At the r2SCAN+rVV10 level, MnSnF8 (space group Cmmm) shows a rigidity modulus of 49 GPa and an elastic modulus of 118 GPa.
According to PBE, Mg3Au2In3Ga (space group I4mm, tetragonal) has a rigidity modulus of 15 GPa and an elastic modulus of 40 GPa.